First-principles data

1. trigonal Mg₄SiGeO₈ (space group P3m1, No. 156): HSE06+BSE binding energy of the lowest direct exciton 0.790 eV, refractive index at 589 nm with excitons 1.769
2. trigonal S (space group P3₂21, No. 154), +1.5% biaxial strain parallel to (112̄0): G0W0+BSE binding energy of the lowest direct exciton 0.824 eV, energy of the lowest bright exciton 3.568 eV, refractive index at 589 nm with excitons 2.371 [expt.: unstrained S (Fddd): refractive index 2.038 (native sulphur)]
3. zircon-type YbAsO₄, ε_[001] = +3%, uniaxial: HSE06+BSE binding energy of the lowest direct exciton 0.748 eV, refractive index at 589 nm with excitons 1.914
4. monoclinic CaN₂Cl₂ (space group C2/m, No. 12): G0W0+BSE (remark: doubtful: the result may have an error that comes from the set-up or the analysis) binding energy of the lowest direct exciton 3.905 eV
5. C2H9N4O4As (space group Cc), on the lattice of C2H9N4O4P: HSE06+BSE binding energy of the lowest direct exciton 2.536 eV, energy of the lowest bright exciton 4.799 eV, refractive index at 589 nm with excitons 1.763
6. trigonal PbZr₂Ba₃O₉ (space group P3̄m1, No. 164): HSE06+BSE binding energy of the lowest direct exciton 0.717 eV, refractive index at 589 nm with excitons 2.277
7. monoclinic InYCl₆ (space group C2, No. 5): HSE06+BSE binding energy of the lowest direct exciton 1.102 eV, energy of the lowest bright exciton 4.169 eV, onset of strong absorption (10 per μm) 4.048 eV, reflectance at 589 nm 10.12 %, refractive index at 589 nm 1.933
8. orthorhombic Cl (space group Cmce, No. 64): HSE06+BSE binding energy of the lowest direct exciton 3.357 eV, energy of the lowest bright exciton 3.342 eV
9. monoclinic MoHgO₄ (space group C2/c, No. 15), ε_[100] = +0.8%, uniaxial: HSE06+BSE binding energy of the lowest direct exciton 0.592 eV, refractive index at 589 nm with excitons 2.399
10. powellite (MoCaO₄): HSE06+BSE binding energy of the lowest direct exciton 1.383 eV, energy of the lowest bright exciton 3.814 eV, refractive index at 589 nm with excitons 2.071 [expt.: refractive index 1.974 (powellite, tetragonal, at 589 nm)]
11. post-aragonite CaCO3 (space group Pmmn), at 2 GPa: HSE06+BSE binding energy of the lowest direct exciton 1.774 eV, energy of the lowest bright exciton 5.762 eV, refractive index at 589 nm with excitons 1.845 [expt.: CaCO3 (calcite) at ambient pressure: refractive index 1.658 (at 589 nm, one index of a birefringent crystal)]
12. rhombohedral NaNCO (space group R3m, No. 160): HSE06+BSE binding energy of the lowest direct exciton 2.233 eV, energy of the lowest bright exciton 4.051 eV, refractive index at 589 nm with excitons 1.606 [expt.: refractive index 1.389 (F5_1 type, at 589 nm, in the basal plane)]